{"formula": "Hf2H4Se3S", "sg": "Cm, No. 8", "xc": "SevenNet-0+D3(BJ) (machine-learned potential)", "remark": "doubtful: it relaxed to a cell whose proportions differ from the given one's by over 8%", "bulk modulus B [GPa]": 29}